| Crystal | Space group | Case | Functional | Remark | Result |
|---|---|---|---|---|---|
| tetragonal SnCd<sub>2</sub>GeP<sub>4</sub> | No. 82 | Sn-site Sb, in the growth that favours it most | r²SCAN with HSE06 band edges | - | defect formation energy at mid-gap 0.89 eV |
| orthorhombic Sc<sub>3</sub>Hf intermetallic | No. 44 | - | r²SCAN | - | calculated E<sub>g</sub>^SOC 0.00 eV |
| La12Ga5Al | Immm | - | r²SCAN | - | magnetic Curie temperature 14 K; mean-field ordering temperature 21 K; paramagnetic Curie temperature θ<sub>p</sub> 16 K |
| FrPu2Cl6 | C2/m | - | r²SCAN+rVV10 | - | E<sub>form</sub> -2.40 eV per atom |
| MgHgZn2S4 | I-42m | at 300 K | r²SCAN | - | lattice thermal conductivity κ<sub>L</sub> 3.7 W/m·K; isotopically pure κ<sub>ph</sub> 3.8 W/m·K; lattice contribution to the thermal conductivity with 100 nm grains 2.0 W/m·K; thermal diffusivity due to phonons 2.1 mm²/s; volumetric heat capacity at constant volume 1.72 MJ/(m³ K); C<sub>v</sub>-weighted anharmonic phonon linewidth as % of frequency 1.8 |
| Si<sub>2</sub>N<sub>2</sub>O(010) covered by Sb(0001) | - | - | r²SCAN+rVV10 | this method failed its lab check | interfacial work of separation 0.45 J/m²; work of adhesion (capped at twice the metal surface energy) 0.45 J/m²; angle of contact 60 deg |
| cubic YCo<sub>4</sub>Ga intermetallic | No. 216 | - | SevenNet-0 (machine-learned potential) | - | lowest zone-center optical phonon frequency (negative if imaginary) 103.7 cm-1 |
| hexagonal Mn<sub>5</sub>Si<sub>3</sub> | - | element: N | r²SCAN | - | average binding energy per N atom in the voids -0.08 eV; volumetric strain ΔV/V<sub>0</sub> due to filling with N 2.5 %; E<sub>hull</sub> of the N-filled phase (that phase excluded from the hull) 189 meV/atom; magnitude of the volume change per added N atom 2.6 Å³ |
| F-43m CdSe(100) on P-4m2 InGaAs2(001) [zincblende (100)], fit 4 | - | - | r²SCAN+rVV10 with dielectric-dependent hybrid r²SCAN band edges | not checked against measurements | hole barrier from CdSe into InGaAs<sub>2</sub> -0.89 eV; electron barrier from InGaAs<sub>2</sub> into CdSe 0.28 eV |
| orthorhombic In<sub>4</sub>Br<sub>3</sub>F | No. 31 | - | r²SCAN+rVV10 | - | average net Bader charge per In atom 0.72 e; average net Bader charge per Br atom -0.68 e; average net Bader charge per F atom -0.83 e |
| P63/mmc Ti(0001) on P63/mmc Pt2Si3(0001), fit 2 | - | - | r²SCAN+rVV10 | - | interfacial work of separation 3.93 J/m²; shortest distance across the interface 2.40 Å; contact potential V<sub>c</sub> 0.305 eV |
| TaCr2C2 | R-3m | - | PBEsol+DMFT | - | largest paramagnetic-state d-shell local moment at long times 0.699 μB; highest instantaneous on-site magnetic moment of the d electrons 2.087 μB; m*/m<sub>band</sub> 1.659 |